First-principles data

crystal & space group & theory & remark & ΔH$_f$ [eV/atom] \\
\hline
TaRb$_2$CsPo$_4$ & I$\bar{4}$2m & PBEsol & - & -0.49 \\
SrBa$_2$As$_2$ & P2$_1$/c & r2SCAN+rVV10 & - & -1.32 \\
NbBaO$_2$N & P4/mmm & r2SCAN+rVV10 & - & -2.54 \\
Fe$_4$Re & I4/mmm & r2SCAN & - & 0.02 \\
CaCsAsO$_4$ & P2$_1$/m & r2SCAN & - & -2.25 \\
ZrGe & Fm$\bar{3}$m & r2SCAN-L & - & -0.79 \\
In$_4$Ir$_2$Mn & R$\bar{3}$m & PBEsol & not the ground state & -0.10 \\
CdB$_2$TiO$_6$ & R$\bar{3}$ & PBEsol & - & -2.44 \\
Sc$_2$S$_2$Se & Immm & LAK & doubtful: it includes the strain energy of another functional's geometry & -2.08 \\
Th4Ge3N2 & I4/mmm & r2SCAN & - & -1.13 \\
BiCa$_2$Ba$_2$PO & I4mm & r2SCAN+rVV10 & - & -1.85 \\
Pb$_8$Si$_7$C & R3m & r2SCAN & - & 0.56 \\
Cs$_5$Ge$_3$ & P1 & r2SCAN & - & -0.21 \\
AuCa$_2$N & R3m & LDA & - & -1.09 \\
ordered HgW$_{0.5}$Mo$_{0.5}$N$_2$ & P$\bar{6}$m2 & PBEsol & - & 0.04 \\
PdBi$_4$O$_7$ & C2/m & r2SCAN & - & -1.08 \\